Calculated properties

DFT-r2SCAN run on Cu4Zr7S16 (R3m) finished: density = 4.10 g cm⁻³
DFT-r2SCAN run on Ta3Ru3Pt2 (Pmmm) finished: density = 16.66 g cm⁻³, energy relative to the most stable decomposition products = 29 meV atom⁻¹, cohesive energy per atom = 7.30 eV atom⁻¹, Fermi-level density of states = 0.67 per eV per atom
r2SCAN+rVV10 run on amorphous Hf61Al22Si17 oxynitride with 38% N (remark: a learned potential made the glass) finished: density = 7.597 g cm⁻³, Young's modulus = 163.316 GPa, mean cationic coordination number ⟨CN⟩ = 5.287, average nearest-neighbor bond length = 2.021 Å, formation energy = -2.694 eV atom⁻¹
DFT-r2SCAN run on Rb2Mo3O9(SeO3) (R3m) finished: density = 4.39 g cm⁻³, energy relative to the most stable decomposition products = 142 meV atom⁻¹, cohesive energy per atom = 4.90 eV atom⁻¹